r²SCAN run on Ba2YNbO6 (space group I4/m) finished: distance to the convex hull = 0.0 meV per atom, cohesive energy = 6.56 eV atom⁻¹, density = 6.08 g/cm^3; vs observed: Ba2YNbO6 (Fm-3m): density = 6.11 g/cm³
r2SCAN+rVV10 run on orthorhombic CuGdRaTe3 (space group Cmcm, orthorhombic) finished: distance to the convex hull = 0.0 meV per atom, cohesive energy = 4.37 eV atom⁻¹, density = 7.12 g/cm^3, SOC-corrected formation energy = -1.427 eV atom⁻¹